Simulation summary

compound  functional  remark  result
Fm-3m BaSe(100) on I-4 Cu2ZnSnS4(100)  r2SCAN+rVV10  -  interfacial work of separation 0.448 J/m^2; minimum atom–atom distance between film and substrate 2.32 Å; interfacial dipole energy -1.79 eV
rhodium(111) bonded to polar orthorhombic hafnia-type hafnium oxide (210)  r2SCAN+rVV10  this method failed a lab check: a work of adhesion's change between two substrates  interfacial work of separation 1.46 J/m^2; work of adhesion (limited to the metal's work of cohesion) 1.46 J/m^2; Young–Dupré contact angle 117 °
chalcopyrite silver gallium telluride (101) on rhombohedral CaSnF6(01-12)  r2SCAN+rVV10  -  interfacial work of separation 0.311 J/m^2; minimum atom–atom distance between film and substrate 2.05 Å; interfacial dipole energy -0.493 eV
cubic beryllium selenide (110) on hexagonal zinc oxide (11-20)  r2SCAN+rVV10  -  interfacial work of separation 0.890 J/m^2; minimum atom–atom distance between film and substrate 1.50 Å; interfacial dipole energy 0.919 eV
orthorhombic CaAg(010) on cubic HfRu(111)  r2SCAN+rVV10  -  interfacial work of separation 2.57 J/m^2; minimum atom–atom distance between film and substrate 2.69 Å; contact potential -1.34 eV
hexagonal beryllium(0001) on hexagonal lanthanum(0001)  r2SCAN+rVV10  -  interfacial work of separation 2.81 J/m^2; minimum atom–atom distance between film and substrate 2.80 Å; contact potential 2.02 eV
trigonal BaMg2Bi2(0001) on hexagonal tungsten diselenide (0001)  r2SCAN+rVV10  -  interfacial work of separation 0.364 J/m^2; minimum atom–atom distance between film and substrate 3.00 Å
rhombohedral RbTmO2(10-14) on hexagonal molybdenum diselenide (0001), lattice match 2  r2SCAN+rVV10  -  interfacial work of separation 0.364 J/m^2; minimum atom–atom distance between film and substrate 3.34 Å; interfacial dipole energy -0.759 eV
orthorhombic yttrium fluoride (010) on monoclinic zirconium trisulfide (001)  r2SCAN+rVV10  -  interfacial work of separation 0.272 J/m^2; minimum atom–atom distance between film and substrate 2.95 Å; interfacial dipole energy 0.293 eV
rhombohedral PdCoO2(0001) on hexagonal Zr5Al3C(0001), lattice match 2  r2SCAN+rVV10  -  interfacial work of separation 5.58 J/m^2; minimum atom–atom distance between film and substrate 2.33 Å; contact potential 0.426 eV
P63/mmc Ru(0001) on P21/m Nb2Se3(10-1)  r2SCAN+rVV10  -  interfacial work of separation 1.90 J/m^2; minimum atom–atom distance between film and substrate 2.43 Å; contact potential 0.28 eV
rock-salt potassium hydride (100) on cubic rubidium hydride (100)  r2SCAN+rVV10  -  interfacial work of separation 0.140 J/m^2; minimum atom–atom distance between film and substrate 3.09 Å; interfacial dipole energy 0.0597 eV
I-42d ZnSnSb2(110) on P-4m2 InGaSb2(100) [zincblende (110)]  r2SCAN+rVV10  -  interfacial work of separation 1.26 J/m^2; d_min across the interface 2.61 Å; dipole at the interface 0.03 eV
tetragonal CoPt(001) on tetragonal zirconia(001), lattice match 2  r2SCAN+rVV10  this method failed a lab check: work of separation  interfacial work of separation 1.95 J/m^2
WC-type zirconium monotelluride (10-11) on c-BN(110)  r2SCAN+rVV10  this method failed a lab check: work of separation  interfacial work of separation 1.90 J/m^2
hexagonal silicon nitride (10-10) on cubic barium fluoride (111)  r2SCAN+rVV10  -  interfacial work of separation 1.40 J/m^2; minimum atom–atom distance between film and substrate 1.66 Å; interfacial dipole energy 1.47 eV
rock-salt gadolinium antimonide (100) on rhombohedral sodium yttrium sulfide (10-14)  r2SCAN+rVV10  this method failed a lab check: work of separation  interfacial work of separation 0.49 J/m^2
orthorhombic palladium monosilicide (011) on foordite tin niobate (100)  r2SCAN+rVV10  this method failed a lab check: work of separation  interfacial work of separation 0.95 J/m^2
hexagonal holmium(10-10) on cubic sodium chloride (100)  r2SCAN+rVV10  this method failed a lab check: work of separation  interfacial work of separation 0.440 J/m^2
cubic barium fluoride (110) on cubic zirconia(110), lattice match 2  r2SCAN+rVV10  -  interfacial work of separation 1.09 J/m^2; minimum atom–atom distance between film and substrate 2.15 Å; interfacial dipole energy -1.44 eV
Os(0001) on Mo2N(001) (anti-anatase structure)  r2SCAN+rVV10  -  interfacial work of separation 4.27 J/m^2; work of adhesion (limited to the metal's work of cohesion) 4.27 J/m^2; Young–Dupré contact angle 80 °; vertical distance across the interface 2.20 Å
orthorhombic PtGeSe(010) on cubic lead sulfide (100)  r2SCAN+rVV10  -  interfacial work of separation 0.508 J/m^2; minimum atom–atom distance between film and substrate 3.10 Å; interfacial dipole energy 0.512 eV
trigonal MgO2H2(0001) on trigonal CaMg2Sb2(0001)  r2SCAN+rVV10  -  interfacial work of separation 0.553 J/m^2; minimum atom–atom distance between film and substrate 2.18 Å; interfacial dipole energy -3.03 eV
orthorhombic palladium monosilicide (011) on tetragonal zinc fluoride (101)  r2SCAN+rVV10  this method failed a lab check: work of separation  interfacial work of separation 0.968 J/m^2
monoclinic Ni5Ge3(100) on cubic TmMg(110)  r2SCAN+rVV10  -  interfacial work of separation 3.61 J/m^2; minimum atom–atom distance between film and substrate 2.48 Å; contact potential 1.00 eV
1T'-MoTe2(001) on orthorhombic Zr2Se(010)  r2SCAN+rVV10  -  interfacial work of separation 1.61 J/m^2; minimum atom–atom distance between film and substrate 2.90 Å; contact potential 0.98 eV
orthorhombic molybdenum trioxide (100) on tetragonal hafnium oxide (100)  r2SCAN+rVV10  -  interfacial work of separation 0.66 J/m^2; minimum atom–atom distance between film and substrate 2.23 Å; interfacial dipole energy 0.60 eV
δ-Ni2Si(100) on tetragonal dinickel boride (211)  r2SCAN+rVV10  -  interfacial work of separation 4.52 J/m^2; minimum atom–atom distance between film and substrate 2.01 Å; contact potential -0.80 eV
orthorhombic Pd7Se4(100) on orthorhombic tantalum(V) nitride (110)  r2SCAN+rVV10  this method failed a lab check: work of separation  interfacial work of separation 1.65 J/m^2
hexagonal niobium diboride (10-11) on tetragonal BaCu2O2(101)  r2SCAN+rVV10  this method failed a lab check: work of separation  interfacial work of separation 1.10 J/m^2
hexagonal Y5Ge3(10-10) on trigonal MgAl2C2(10-11)  r2SCAN+rVV10  this method failed a lab check: work of separation  interfacial work of separation 1.67 J/m^2
cubic lead selenide (100) on cubic strontium titanate (100)  r2SCAN+rVV10  -  interfacial work of separation 0.568 J/m^2; minimum atom–atom distance between film and substrate 2.74 Å; interfacial dipole energy 0.0151 eV